Simulation summary

crystal & space group & functional & result \\
\hline
ordered AgInTe0.5S1.5 & C2 & r²SCAN+SOC & valence split off energy 0.16 eV; valence spin splitting 9 meV; valence spin splitting coefficient α 0.46 eV Å; conduction spin splitting 5 meV; conduction spin splitting coefficient α 0.46 eV Å \\
ordered BaTe0.5Se0.5 & R-3m & r²SCAN+SOC & valence split off energy 0.67 eV; valence spin splitting 0.00 meV; valence spin splitting coefficient α 0.00 eV Å; conduction spin splitting 0.00 meV; conduction spin splitting coefficient α 0.00 eV Å \\
Cs2RbTaTe4 & I-42m & r²SCAN+SOC & valence split off energy 0.41 eV; valence spin splitting 0.00 meV; valence spin splitting coefficient α 0.06 eV Å; conduction spin splitting 0.00 meV; conduction spin splitting coefficient α 0.11 eV Å \\
LiCaCoH6 & F-43m & r²SCAN+SOC & valence split off energy 0.10 eV; valence spin splitting 0.00 meV; conduction spin splitting 0.00 meV \\
K2NaSbSe4 & I-42m & r²SCAN+SOC & valence split off energy 0.20 eV; valence spin splitting 0.00 meV; valence spin splitting coefficient α 0.09 eV Å; conduction spin splitting 0.00 meV \\
lithium beryllium bromide Li2BeBr4 & I-42m & r²SCAN+SOC & valence split off energy 0.52 eV; valence spin splitting 0.00 meV; conduction spin splitting 0.00 meV \\
PbFCl-type barium bromide fluoride & - & r²SCAN+SOC & valence split off energy 0.53 eV; valence spin splitting 0.00 meV; valence spin splitting coefficient α 0.00 eV Å; conduction spin splitting 0.00 meV; conduction spin splitting coefficient α 0.00 eV Å \\
ScSeI & Pmmn & r²SCAN+SOC & valence split off energy 0.74 eV; valence spin splitting 0.00 meV; valence spin splitting coefficient α 0.00 eV Å; conduction spin splitting 0.00 meV; conduction spin splitting coefficient α 0.00 eV Å \\
Ti2NiRuSb2 & I-42d & r²SCAN+SOC & valence split off energy 0.099 eV; valence spin splitting 0.00 meV; valence spin splitting coefficient α 0.07 eV Å; conduction spin splitting 0.00 meV \\
magnesium gallium sulfide & I-4 & r²SCAN+SOC & valence split off energy 0.078 eV; valence spin splitting 7 meV; valence spin splitting coefficient α 0.14 eV Å; conduction spin splitting 0.00 meV \\
Hg2GeSe4 & I-4 & r²SCAN+SOC & valence split off energy 0.30 eV; valence spin splitting 0.00 meV; valence spin splitting coefficient α 0.07 eV Å; conduction spin splitting 0.00 meV; conduction spin splitting coefficient α 0.06 eV Å \\
lithium strontium phosphide LiSrP & P6_3/mmc & r²SCAN+SOC & valence split off energy 0.066 eV; valence spin splitting 0.00 meV; valence spin splitting coefficient α 0.00 eV Å; conduction spin splitting 0.00 meV; conduction spin splitting coefficient α 0.00 eV Å \\
Cs3CaMg2Br9 & P-3m1 & r²SCAN+SOC & valence split off energy 0.28 eV; valence spin splitting 0.00 meV; valence spin splitting coefficient α 0.00 eV Å; conduction spin splitting 0.00 meV; conduction spin splitting coefficient α 0.00 eV Å \\
elpasolite-type N2H8NaAlF6 & - & r²SCAN+SOC & valence split off energy 0.032 eV; valence spin splitting 0.00 meV; valence spin splitting coefficient α 0.00 eV Å; conduction spin splitting 0.00 meV; conduction spin splitting coefficient α 0.00 eV Å \\
strontium lanthanum arsenide Sr3LaAs3 & P2_13 & r²SCAN+SOC & valence split off energy 0.24 eV; valence spin splitting 0.00 meV; conduction spin splitting 0.00 meV \\